Simulation summary

## CrPSe3 (C2/m)
rev-vdW-DF2 results
cell volume V (Z = 4): 435.8 Å³
volume per atom: 21.79 Å³

## AlGa2InP4 (Pmm2)
GFN1-xTB (tight binding) results
cell volume V: 183.1 Å³
number of formula units Z: 1

## Ta6Pt7 (R-3m)
r2SCAN meta-GGA results
cell volume V (hexagonal axes): 645.5 Å³
number of atoms in the cell: 39

## Ni13Fe3 (P4/mmm)
r2SCAN meta-GGA results
cell volume V (16 atoms): 172.2 Å³
volume per atom: 10.76 Å³

## InMnLiCl6 (P4_2nm)
r2SCAN+U results
cell volume V (Z = 2): 413.3 Å³

## GeTiO2Se (Pmm2)
DFT (PBEsol) results
cell volume V (5 atoms): 77.73 Å³
volume per atom: 15.55 Å³

## ZrS2 (Pnma)
SevenNet-l3i5 (machine-learned potential) results
cell volume V: 218.4 Å³
number of formula units Z: 4
volume per atom: 18.20 Å³

## Al3BN4 (Cm)
PET-OMAD-S (machine-learned potential) results
cell volume V (16 atoms): 148.9 Å³